Calculated properties

r2SCAN meta-GGA run on barium zinc molybdenum oxide BaZnMo₂O₈ (space group P3̄m1, #164), (101̄0) surface, terminated by O (out of MoO₂), with MoO (out of MoO₂) and 2 O beneath finished: vertical relaxation of surface oxygen (negative towards the centre of the slab) = -0.18 Å
r2SCAN meta-GGA run on bismuth iridium oxide Bi₂IrO₆ (space group Pc, #7), (010) surface, O-terminated, with O and O beneath finished: vertical relaxation of surface oxygen (negative towards the centre of the slab) = 0.19 Å
r2SCAN meta-GGA run on rutile-type O₂Ru, (100) surface, O-terminated, with Ru beneath finished: vertical relaxation of surface oxygen (negative towards the centre of the slab) = 0.05 Å
r2SCAN meta-GGA run on rhombohedral FGdO, (101̄1) surface, F-terminated, with Gd beneath finished: vertical relaxation of surface fluorine (negative towards the centre of the slab) = 0.02 Å
r2SCAN meta-GGA run on titanium sulfide TiS (space group P6₃/mmc, #194), (101̄1) surface, terminated by a half layer of Ti, with S beneath finished: vertical relaxation of surface titanium (negative towards the centre of the slab) = -0.43 Å
r2SCAN meta-GGA run on GeNTi₂ (space group P6₃/mmc, #194), (101̄1) surface, terminated by a half layer of N, with Ge beneath finished: vertical relaxation of surface nitrogen (negative towards the centre of the slab) = -0.20 Å
r2SCAN meta-GGA run on EuCuIn4 (space group Cmcm), (112) surface, ending in In over Cu finished: vertical relaxation of surface indium (negative towards the centre of the slab) = 0.02 Å
r2SCAN meta-GGA run on B2 AlNi (space group Pm3̄m, #221), (100) surface, terminated by a half layer of Al, with Ni beneath finished: vertical relaxation of surface aluminum (negative towards the centre of the slab) = -0.14 Å
r2SCAN meta-GGA run on lanthanum copper silicide LaCuSi (space group P6₃/mmc, #194), (101̄2) surface, CuSi-terminated, with 2 La beneath finished: vertical relaxation of surface copper (negative towards the centre of the slab) = -0.24 Å, vertical relaxation of surface silicon (negative towards the centre of the slab) = -0.26 Å
r2SCAN meta-GGA run on AlBaHSi (space group P3m1, #156), (112̄0) surface, AlBaHSi-terminated, with AlBaHSi beneath finished: vertical relaxation of surface barium (negative towards the centre of the slab) = 0.25 Å, vertical relaxation of surface silicon (negative towards the centre of the slab) = 0.07 Å, vertical relaxation of surface aluminum (negative towards the centre of the slab) = -0.12 Å, vertical relaxation of surface hydrogen (negative towards the centre of the slab) = 1.16 Å
r2SCAN+rVV10 run on O₃Te (space group C2/m, #12), (001) surface, terminated by 3 O, with 2 Te beneath finished: vertical relaxation of surface oxygen (negative towards the centre of the slab) = 0.01 Å
r2SCAN meta-GGA run on La-Fe-Al compound LaFe₄Al₈ (space group I4/mmm, #139), (110) surface, terminated by a half layer of LaFe₂, with 2 Al beneath finished: vertical relaxation of surface lanthanum (negative towards the centre of the slab) = 0.05 Å, vertical relaxation of surface iron (negative towards the centre of the slab) = -0.20 Å
r2SCAN meta-GGA run on Ti-Mn-Pd compound TiMnPd₆ (space group P4/mmm, #123), (112) surface, TiMnPd₆-terminated, with TiMnPd₆ beneath finished: vertical relaxation of surface palladium (negative towards the centre of the slab) = 0.00 Å, vertical relaxation of surface titanium (negative towards the centre of the slab) = -0.24 Å, vertical relaxation of surface manganese (negative towards the centre of the slab) = -0.07 Å
r2SCAN meta-GGA run on ordered BeGeAs₁.₅P₀.₅ (space group C2, #5), (100) surface, terminated by a half layer of As, with BeGe beneath finished: vertical relaxation of surface arsenic (negative towards the centre of the slab) = 0.06 Å
r2SCAN+U run on barium cobalt oxide BaCoO₂ (space group P3₁21, #152), (011̄1) surface, terminated by a half layer of O, with a half layer of Ba, a half layer of O and Co beneath finished: vertical relaxation of surface oxygen (negative towards the centre of the slab) = -0.46 Å
r2SCAN meta-GGA run on lithium thulium germanide Li₂Tm₃Ge₃ (space group Cmcm, #63), (130) surface, terminated by 2 Li, with Tm₂Ge₂ beneath finished: vertical relaxation of surface lithium (negative towards the centre of the slab) = 0.17 Å